Formula & Symmetry & Method & Energy above the hull (EAH) [meV atom⁻¹] & Cohesive energy [eV atom⁻¹] & D$_{calc}$ [g/cm³] & Heat of formation with spin-orbit effects included [eV atom⁻¹] \\
\hline
Br8 In2 Ta1 & P$\bar{1}$ & r²SCAN+rVV10 & 80 & 3.24 & 4.90 & -0.920 \\